Simulation summary

ZrNbMn₂ (I4/mmm) by DFT-r2SCAN → computed bandgap energy 0.00 eV